Simulation summary

formula; symmetry; method; result
ZnNi3S4; #215; SOGGA; "unit cell volume 123.4 Å³; number of atoms in the cell 8; volume per atom 15.42 Å³"
GaIn2P3; I-4m2; PET-MAD-S 1.6 (machine-learned potential); "unit cell volume 285.6 Å³; number of formula units Z 2"